ordered In$_{0.5}$Al$_{0.5}$P$_{0.5}$Sb$_{0.5}$ [R3m] | HISS | calculated direct band gap 0.702 eV
ordered Cs$_{1.5}$K$_{0.5}$LiP [Pm] | DD-RSH-CAM | calculated direct band gap 2.000 eV
Cd3ZnTe4 [R3m] | r2SCAN | calculated direct band gap 1.149 eV
Cs2RbKCd4Sb4 [C2/m], at 4 GPa | r2SCAN | calculated direct band gap 0.797 eV
ordered GeS$_{1.5}$Se$_{0.5}$ [Pm], (100) plane strained biaxially by -2% | B1WC | calculated direct band gap 1.001 eV
ordered AlAs$_{0.4}$P$_{0.6}$ [R3m], (0001) plane strained biaxially by -0.75% | DD-r²SCANH | calculated direct band gap 3.300 eV
CaTlO$_{6}$I [P312] | HSEsol | calculated direct band gap 3.401 eV
BaTiO$_{3}$ [Pm$\bar{3}$m], at 12 GPa | BLYP | calculated direct band gap 2.000 eV [experimental value: BaTiO3 (Pm-3m) at ambient pressure: band gap 3.41 eV (thermal gap from high-temperature equilibrium conductivity (above 600 C), conductivity minimum vs PO2)]
YScN$_{2}$ [Pmmn], (001) plane strained biaxially by +1.5% | HSE06 | calculated direct band gap 0.987 eV
BaMgS$_{2}$O$_{8}$ [R$\bar{3}$], (10$\bar{1}$0) plane strained biaxially by +2.4% | HSE12 | calculated direct band gap 8.541 eV
ordered Cd$_{0.8}$Hg$_{0.2}$Se$_{0.2}$Te$_{0.8}$ [Cm], (010) surface, film 9.1 angstroms in thickness | HISS | calculated direct band gap 2.176 eV
KAlTe2 [Immm] | DD-r²SCANH | calculated direct band gap 3.163 eV
Pb5SSe3Te [R3m] | GW (G0W0 from r²SCAN) | calculated direct band gap 0.798 eV
TiGeO$_{4}$ [C2/m], (110) surface, film 10.5 angstroms in thickness | HSE06 | calculated direct band gap 4.498 eV
Na2Al2As3 [P21/c], -2.4% biaxial strain in the (010) plane | PBEsol | calculated direct band gap 1.163 eV
SiCl4 [I-42m] | DD-RSH-CAM | calculated direct band gap 10.25 eV